Calculated properties

crystal & symmetry & method & elastic shear modulus [GPa] & elastic modulus (E) [GPa] \\
\hline
RbGe & I4₁/acd & r2SCAN meta-GGA & 10 & 24 \\